| Formula | Symmetry | Theory | Cell volume V [Å³] | Number of formula units Z |
|---|---|---|---|---|
| Sr$_{2}$As$_{3}$P$_{3}$ | Cm | LAK | 400.0 | 2 |